According to DFT-r2SCAN, GaB2AsO6 (C2, no. 5) has a net moment per formula unit of 0.00 μB.
At the DFT-r2SCAN level, Cs3CdVSe5 (C2/m) shows a net moment per formula unit of 0.00 μB.
According to DFT-r2SCAN, Al2Mn3InO9 (Cmc2_1, no. 36) has a net moment per formula unit of 0.00 μB.
According to PBE+U, VCd3AgO6 (R-3c, no. 167) has a net moment per formula unit of 0.00 μB.
At the DFT-r2SCAN level, Mo6CaNa2Se8 (P1, no. 1) shows a net moment per formula unit of 0.00 μB.
According to r²SCAN+U, Fe2Ca2NaO5 (P-1, no. 2) has a net moment per formula unit of 1.0 μB.
At the DFT-r2SCAN level, Ca2Ru3B5 (C2) shows a net moment per formula unit of 0.00 μB.
At the N12 level, Cu3Ni3Ir (I4mm, no. 107) (remark: another spin order may be lower) shows a net moment per formula unit of 1.34 μB.
According to r²SCAN+U, Mo6Mg3GdO15N (P3m1, no. 156) (remark: the magnetic order is undecided) has a net moment per formula unit of 0.00 μB.
According to MS-PBEl, Pt2FeW (P4/mmm, no. 123) (remark: other calculations of this phase find no net moment) has a net moment per formula unit of 3.42 μB.
According to r²SCAN+rVV10, Mg5Be7As8 (P3m1) has a net moment per formula unit of 0.00 μB.
According to DFT-r2SCAN, BaAlBO3F2 (P6_3/m, no. 176) has a net moment per formula unit of 0.00 μB.
According to DFT-r2SCAN, CuBiBa2O6 (Fm-3m, no. 225) has a net moment per formula unit of 0.00 μB.
At the r²SCAN+rVV10 level, Na2O2 (Cmce, no. 64) shows a net moment per formula unit of 0.00 μB.
At the DFT-r2SCAN level, RuLiGe (P4/nmm, no. 129) (remark: the magnetic order is undecided) shows a net moment per formula unit of 0.83 μB.
According to DFT-HSE06, Al2Fe3Si3O12 (Ia-3d, no. 230) (remark: the magnetic order is undecided) has a net moment per formula unit of 4.0 μB.
According to DFT-r2SCAN, Ta3CN (P6_3mc, no. 186) has a net moment per formula unit of 0.00 μB.
According to DFT-r2SCAN, Mn6V5Nb (Cmmm, no. 65) has a net moment per formula unit of 2.10 μB.
At the DFT-PBE level, Ru4ReTa5 (R-3m, no. 166) shows a net moment per formula unit of 0.00 μB.
According to DFT-r2SCAN, Zn4CdO5 (Pca2_1, no. 29) has a net moment per formula unit of 0.00 μB.
According to DFT-r2SCAN, TiMoZrTe6 (R3, no. 146) (remark: another spin order may be lower) has a net moment per formula unit of 2.09 μB.
According to DFT-r2SCAN, ScSbCo2O6 (R3) (remark: not the ground state) has a net moment per formula unit of 6.0 μB.
At the DFT-PBEsol level, Na3Eu3Sb2Bi (P-62m, no. 189) (remark: another spin order may be lower) shows a net moment per formula unit of 21.00 μB.
According to DFT-r2SCAN, VMnFeGa (F-43m) has a net moment per formula unit of 4.4 μB.